Simulation summary

* Fe$_{3}$Ir in Immm: DFT-r2SCAN formation energy relative to the convex hull 7 meV/atom, crystal binding energy relative to isolated atoms 5.44 eV/atom, electronic DOS g(E$_{F}$) 0.38 per eV per atom, bare Sommerfeld coefficient 3.60 mJ/(mol K²), ρ$_{calc}$ 11.76 g/cm3, ΔH$_{f}$ (incl. SOC) -0.158 eV/atom
* CeGeMn in P4/nmm: DFT-r2SCAN formation energy relative to the convex hull 0.0 meV/atom, crystal binding energy relative to isolated atoms 4.34 eV/atom, electronic DOS g(E$_{F}$) 0.32 per eV per atom, bare Sommerfeld coefficient 2.28 mJ/(mol K²), ρ$_{calc}$ 6.77 g/cm3
* LaMoAsO in P4/nmm: DFT-r2SCAN formation energy relative to the convex hull 0.0 meV/atom, crystal binding energy relative to isolated atoms 5.79 eV/atom, electronic DOS g(E$_{F}$) 0.33 per eV per atom, bare Sommerfeld coefficient 3.16 mJ/(mol K²), ρ$_{calc}$ 7.20 g/cm3
* Al$_{2}$CaGa$_{2}$ in I4/mmm: DFT-r2SCAN formation energy relative to the convex hull 0.0 meV/atom, crystal binding energy relative to isolated atoms 3.39 eV/atom, electronic DOS g(E$_{F}$) 0.31 per eV per atom, bare Sommerfeld coefficient 3.65 mJ/(mol K²), ρ$_{calc}$ 3.94 g/cm3
* Fe$_{14}$IrNi in Cmmm: DFT-r2SCAN formation energy relative to the convex hull 8 meV/atom, crystal binding energy relative to isolated atoms 4.88 eV/atom, electronic DOS g(E$_{F}$) 0.48 per eV per atom, bare Sommerfeld coefficient 17.9 mJ/(mol K²), ρ$_{calc}$ 8.97 g/cm3, ΔH$_{f}$ (incl. SOC) -0.063 eV/atom
* Ag$_{3}$AlIn$_{4}$La$_{2}$ in P-4m2: DFT-r2SCAN formation energy relative to the convex hull 27 meV/atom, crystal binding energy relative to isolated atoms 3.39 eV/atom, electronic DOS g(E$_{F}$) 0.44 per eV per atom, bare Sommerfeld coefficient 10.4 mJ/(mol K²), ρ$_{calc}$ 7.44 g/cm3
* AgCuIn$_{2}$Se$_{4}$ in I-42m: r2SCAN+rVV10 formation energy relative to the convex hull 6 meV/atom, crystal binding energy relative to isolated atoms 3.44 eV/atom, electronic DOS g(E$_{F}$) 0.003 per eV per atom, bare Sommerfeld coefficient 0.056 mJ/(mol K²), ρ$_{calc}$ 5.77 g/cm3
* BaRhPuS3 in Cmcm: DFT-r2SCAN formation energy relative to the convex hull 68 meV/atom, crystal binding energy relative to isolated atoms 5.02 eV/atom, electronic DOS g(E$_{F}$) 0.26 per eV per atom, bare Sommerfeld coefficient 3.66 mJ/(mol K²), ρ$_{calc}$ 6.97 g/cm3, ΔH$_{f}$ (incl. SOC) -1.758 eV/atom
* Hf3Te4 in C2/m: r2SCAN+rVV10 formation energy relative to the convex hull 21 meV/atom, crystal binding energy relative to isolated atoms 5.16 eV/atom, electronic DOS g(E$_{F}$) 0.41 per eV per atom, bare Sommerfeld coefficient 6.79 mJ/(mol K²), ρ$_{calc}$ 9.45 g/cm3, ΔH$_{f}$ (incl. SOC) -0.860 eV/atom
* CrMn$_{2}$ in P-3m1: DFT-r2SCAN formation energy relative to the convex hull 29 meV/atom, crystal binding energy relative to isolated atoms 3.29 eV/atom, electronic DOS g(E$_{F}$) 0.68 per eV per atom, bare Sommerfeld coefficient 4.80 mJ/(mol K²), ρ$_{calc}$ 6.16 g/cm3
* B$_{2}$GdRu in Pnma: DFT-r2SCAN formation energy relative to the convex hull 11 meV/atom, crystal binding energy relative to isolated atoms 6.26 eV/atom, electronic DOS g(E$_{F}$) 0.57 per eV per atom, bare Sommerfeld coefficient 5.36 mJ/(mol K²), ρ$_{calc}$ 9.20 g/cm3
* CrRu$_{5}$V$_{6}$ in Immm: DFT-r2SCAN formation energy relative to the convex hull 5 meV/atom, crystal binding energy relative to isolated atoms 5.56 eV/atom, electronic DOS g(E$_{F}$) 0.86 per eV per atom, bare Sommerfeld coefficient 24.4 mJ/(mol K²), ρ$_{calc}$ 9.00 g/cm3